Computed values

When tetragonal Co1 Ga1 Sc2 Se1 (P4/nmm, #129) is calculated with r2SCAN + spin-orbit coupling, the orbital moment of Co for c-axis magnetisation is 0.047 Bohr magnetons and the cobalt orbital moment m_orb for S ∥ a is 0.051 Bohr magnetons. When Mn2Co2NiRhAl2 (P-4m2) is calculated with r2SCAN + spin-orbit coupling, the orbital moment of Ni for c-axis magnetisation is 0.022 Bohr magnetons, the orbital moment of Rh for c-axis magnetisation is -0.007 Bohr magnetons, the nickel orbital moment m_orb for S ∥ a is 0.022 Bohr magnetons and the rhodium orbital moment m_orb for S ∥ a is -0.011 Bohr magnetons.